PET-OMat-S (machine-learned potential) predicts that MgLaCuZn (space group Imm2) has a unit cell volume of 170.2 Å³, a number of atoms in the cell of 8 and a volume per atom of 21.27 Å³.

MACE-MPA-0 (machine-learned potential) predicts that Rb2Pd3Te4 (space group Fddd, No. 70) has a cell volume of 2301 Å³, a number of atoms in the cell of 72 and a volume per atom of 31.96 Å³.

LDA predicts that Ga4AlAs2Bi3 (space group Imm2, No. 44) has a unit cell volume of 539.7 Å³ and a number of atoms in the cell of 20.

r2SCAN+D3(BJ)-ATM gives Y4AgAl3 (space group I4/mmm, No. 139) a volume of the unit cell of 375.1 Å³ and a number of formula units Z of 2.

r2SCAN+rVV10+SOC predicts that Pb3CGe2 (space group I-4m2, No. 119) has a cell volume (12 atoms) of 319.4 Å³.

PBE+U gives CaMn6O8 (space group Fm-3m) a unit cell volume (Z = 4) of 903.6 Å³.

rev-vdW-DF2 gives MnBr2 (space group P42/mnm, No. 136) (remark: not the ground state) a cell volume of 159.8 Å³ and a number of formula units Z of 2.

r2SCAN predicts that Cd2Hg2SSe2Te (space group C2) has a unit cell volume of 474.9 Å³ and a number of formula units Z of 2.

MACE-MPA-0 (machine-learned potential) predicts that LaY2Ni4Zn2 (space group C2/m, No. 12) has a conventional cell volume (18 atoms) of 335.4 Å³ and a volume per atom of 18.63 Å³.

B3PW91 predicts that Al2B2AsP3 (space group Pm, No. 6) has a conventional cell volume (8 atoms) of 130.3 Å³.

PBEsol gives LaPt2Si2 (space group P4/nmm, No. 129) a volume of the conventional unit cell (Z = 2) of 178.9 Å³.

r2SCAN predicts that Hf2SiP3 (space group P-4m2) has a unit cell volume of 98.34 Å³, a number of atoms in the cell of 6 and a volume per atom of 16.39 Å³.